Simulation summary

With r2SCAN meta-GGA, we obtain for orthorhombic ZnBaP$_{14}$ in Pnma, no. 62 a b-axis hole effective mass of 1.5 m_e, an effective mass of holes in the c direction of 2.9 m_e and a m*$_h$,a of 8.1 m_e.

With r2SCAN meta-GGA, we obtain for monoclinic HfFeKS$_3$ in P2$_1$/m, no. 11 a b-axis hole effective mass of 4.8 m_e and a m$_h$ at 5° to [100] of 14 m_e.

With r2SCAN+U, we obtain for orthorhombic Fe$_3$P$_2$O$_{11}$H$_3$ in Pbcn, no. 60 an effective mass of holes in the c direction of 5.3 m_e, a m*$_h$,a of 30 m_e and a b-axis hole effective mass of 35 m_e.

With r2SCAN meta-GGA, we obtain for rhombohedral Rh$_4$MgCu$_2$S$_8$ in R-3m, no. 166 a m$_h$ (∥ ab) of 1.5 m_e and an effective mass of holes in the c direction of 6.4 m_e.

Calculations on monoclinic C$_8$H$_{16}$N$_4$O$_2$ in P2$_1$/c, no. 14 with r2SCAN+rVV10 yield an effective mass of holes in the c direction of 4.5 m_e, a b-axis hole effective mass of 5.7 m_e and a m$_h$* (⊥ bc plane) of 24 m_e.

With r2SCAN+rVV10, we obtain for CsVOBr4 in C2 an effective mass of holes at 2° to the c-axis of 1.2 m_e, an effective hole mass along a direction tilted 2° from the normal to the b–c plane of 4.9 m_e and a b-axis hole effective mass of 13 m_e.

Calculations on tetragonal In$_2$BaSe$_4$ in I422, no. 97 with r2SCAN+rVV10 yield a m$_h$ (∥ ab) of 1.1 m_e and an effective mass of holes in the c direction of 1.4 m_e.

Calculations on hexagonal DyAl3C3 in P63/mmc with r2SCAN meta-GGA yield a m$_h$ (∥ ab) of 1.0 m_e and an effective mass of holes in the c direction of 0.15 m_e.

Calculations on rubidium carnallite (RbMgCl$_3$·6H$_2$O) with r2SCAN meta-GGA yield an effective hole mass along a direction tilted 11° from the normal to the b–c plane of 10 m_e, a b-axis hole effective mass of 11 m_e and an effective mass of holes at 11° to the c-axis of 12 m_e.

Calculations on tetragonal Y$_2$Sr$_3$O$_6$ in I4/mmm, no. 139 with r2SCAN meta-GGA yield a m$_h$ (∥ ab) of 0.99 m_e.

Calculations on tetragonal Gd$_2$Si$_2$O$_7$ in P4$_1$2$_1$2, no. 92 with r2SCAN meta-GGA yield a m$_h$ (∥ ab) of 2.6 m_e and an effective mass of holes in the c direction of 39 m_e.

Calculations on rhombohedral HoTb$_3$K$_4$S$_8$ in R-3m, no. 166 with r2SCAN+rVV10 yield a m$_h$ (∥ ab) of 0.61 m_e and an effective mass of holes in the c direction of 3.6 m_e.

Calculations on monoclinic PaCrSe$_4$ in C2/c, no. 15 with r2SCAN meta-GGA yield a b-axis hole effective mass of 0.47 m_e, a m$_h$ at 10° to [100] of 0.80 m_e and a hole eff. mass (10° from ab-plane normal) of 1.6 m_e.

Calculations on Rb2Hg(CO3)2 in C2/m with r2SCAN meta-GGA yield a b-axis hole effective mass of 0.58 m_e and an effective hole mass along a direction tilted 11° from the normal to the b–c plane of 32 m_e.

Calculations on tetragonal VCs$_2$Cl$_6$ in I4/mmm, no. 139 with r2SCAN+U+rVV10 yield a m$_h$ (∥ ab) of 5.2 m_e and an effective mass of holes in the c direction of 7.1 m_e.

With r2SCAN meta-GGA, we obtain for tetragonal HgNaRb$_2$F$_6$ in I4/m, no. 87 a m$_h$ (∥ ab) of 9.7 m_e and an effective mass of holes in the c direction of 3.8 m_e.